Simulation summary

1. Li2VHO2 (No. 164): r2SCAN meta-GGA (remark: without LO-TO splitting) highest zone-center phonon frequency 1008 cm-1
2. ZnMnAl4Se8 (No. 5), T = 600 K: r2SCAN meta-GGA cubic forces at classical thermal displacements percent of harmonic 25, four phonon percent of heat carrying phonons scattering 14, tunnelling percent of conductivity 4
3. RuCuZn4 (No. 65): r2SCAN meta-GGA quadrupole coupling size (Cu) 43.3 MHz, highest NQR line (Cu) 21.7 MHz
4. Ba2CaUO6 (No. 14), T = 300 K: r2SCAN meta-GGA frequency below which heat is carried in 100 nm grains (50%) 55 cm-1, frequency below which heat is carried in 100 nm grains (90%) 445 cm-1
5. HfTiSe4, 2D sheet: HSE06 hybrid DFT theoretical band gap 0.6 eV
6. SrRuVO6 (No. 143): r2SCAN meta-GGA rms displacement at 298 K (Sr, c) 0.082 Å, rms displacement at 298 K (Sr, perpendicular to c) 0.103 Å, rms displacement at 298 K (Ru, c) 0.085 Å, rms displacement at 298 K (Ru, perpendicular to c) 0.071 Å, rms displacement at 298 K (V, c) 0.090 Å, rms displacement at 298 K (V, perpendicular to c) 0.079 Å
7. Au2AgAl (0 0 1) (No. 123), Au termination above Al and, on the other side, Ag termination above Au: r2SCAN meta-GGA mean surface energy 1.06 J/m², mean tensile surface stress averaged over directions 1.8 N/m
8. AuSb (No. 194): r2SCAN meta-GGA shear modulus 16 GPa, Young's modulus 46 GPa
9. Dy2Rh3Si5 (No. 15): r2SCAN meta-GGA colour CIELAB (L*) 72, colour CIELAB (a*) 0.00, colour CIELAB (b*) 3, colour CIELAB (C*) 3
10. CuGaTeSe (Cc): r2SCANh, of the electrons alone, at long wavelengths birefringence 0.043, refractive index 3.017
11. P63/mmc Cr2AlC(10-10) on C2/m BaBiO3(010): r2SCAN+rVV10 (remark: this method failed a lab check: work of separation) work of separation 2.26 J/m²
12. gamma-erbium pyrosilicate, T = 600 K: r2SCAN meta-GGA frequency below which heat is carried in 100 nm grains (50%) 68 cm-1, frequency below which heat is carried in 100 nm grains (90%) 393 cm-1
13. amorphous Si0.72B0.28O1.86: r2SCAN+rVV10 (remark: a learned potential made the glass) density 2.117 g/cm³, Young's modulus 51.808 GPa, mean coordination of the cations 3.714, mean bond length 1.562 Å, formation energy -2.855 eV/atom
14. Sr2NiIr3Sn4 (P-4m2): r2SCAN meta-GGA states at the Fermi level per eV per atom of its element (Sr 4d) 0.48, states at the Fermi level per eV per atom of its element (Ni 3d) 0.90, states at the Fermi level per eV per atom of its element (Ir 5d) 0.74, states at the Fermi level per eV per atom of its element (Sn 5s) 0.062, states at the Fermi level per eV per atom of its element (Sn 5p) 0.48
15. Mg3BiN (Pm-3m), N on Bi's site: HSE06 hybrid DFT transition level above valence band (+2/0) 0.24 eV, transition level below conduction band (+2/0) 1.02 eV
16. La5Ag2Bi (I4/mcm): r2SCAN meta-GGA states at the Fermi level per eV per atom of its element (La 5d) 1.20, states at the Fermi level per eV per atom of its element (La 4f) 0.11, states at the Fermi level per eV per atom of its element (Ag 4d) 0.081, states at the Fermi level per eV per atom of its element (Bi 6s) 0.031, states at the Fermi level per eV per atom of its element (Bi 6p) 0.15
17. KTl2NpCl8 (No. 10), 237Np nuclear gamma resonance (NGR) spectrum: r2SCAN+rVV10 isomer shift against NpAl2 (Np) -6 mm/s
18. CsBi3Se5 (No. 62): r2SCAN+rVV10 shear modulus 16 GPa, Young's modulus 40 GPa
19. amorphous Si35N33H21C11 at 2.658 g/cm³: r2SCAN+rVV10 (remark: a learned potential made the glass; this method failed its lab check; its conductivities tend to be low) Allen-Feldman thermal conductivity (100 K) 0.444 W/(m K), Allen-Feldman thermal conductivity (150 K) 0.702 W/(m K), Allen-Feldman thermal conductivity (200 K) 0.898 W/(m K), Allen-Feldman thermal conductivity (250 K) 1.04 W/(m K), Allen-Feldman thermal conductivity (400 K) 1.30 W/(m K), Allen-Feldman thermal conductivity (500 K) 1.39 W/(m K)
20. ScNiRhIn (No. 216): r2SCAN meta-GGA net magnetic moment 0.1 μB/atom
21. wurtzite beryllium selenide: r2SCAN meta-GGA static dielectric constant 7
22. Rb2NaAmF6 (No. 87): r2SCAN shifted to the HSE06 gap refractive index at 589 nm (across c) 1.46, refractive index at 589 nm (along c) 1.45
23. BaPdRhGe2 (No. 22), under an applied pressure of 1.5 GPa: optPBE-vdW density of states within about 0.4 eV of the Fermi level 0.575 states/eV per atom
24. Rb3TlO3 (P21/c), electrons: r2SCAN+SOC Seebeck coefficient at 900 K (doping 1e+18 per cm³) -544 μV/K, Seebeck coefficient at 900 K (doping 1e+19 per cm³) -347 μV/K, Seebeck coefficient at 900 K (doping 1e+20 per cm³) -163 μV/K
25. Zr4Zn2O (0 2 1) (No. 55): r2SCAN meta-GGA surface energy 1.0 J/m2
26. V2Pt9Zn (P4/mmm): r2SCAN meta-GGA states at the Fermi level per eV per atom of its element (V 3d) 0.83, states at the Fermi level per eV per atom of its element (Pt 5d) 0.71, states at the Fermi level per eV per atom of its element (Zn 3d) 0.005
27. CaLaPt2In4 (No. 38): r2SCAN meta-GGA elastic constant (C44) 24.1 GPa, elastic constant (C55) 37.4 GPa, elastic constant (C66) 64.4 GPa
28. Ca5In6 (No. 71): r2SCAN meta-GGA mean Bader basin volume (Ca) 15.7 Å³, mean Bader basin volume (In) 39.5 Å³
29. FeCoPI, 2D sheet, isotropic in-plane strain of +2%: rSCAN (remark: doubtful) work function 3.2 eV
30. TiCo2Si, (110) surface slab, around 8 angstroms thick, outermost cobalt swapped out for rhodium: DFT (PBEsol) (remark: doubtful) net magnetic moment 0.2 μB/atom
31. Mn8Sn5 (No. 62): r2SCAN meta-GGA density 7.15 g/cm³, energy above competing phases 6 meV/atom, cohesive energy 3.30 eV/atom, states at Fermi level 0.52 per eV per atom
32. BaAgSeI (No. 166): r2SCAN+rVV10 energy above hull 81 meV/atom, cohesive energy 3.75 eV/atom, density 5.45 g/cm³, formation energy with spin-orbit coupling -1.352 eV/atom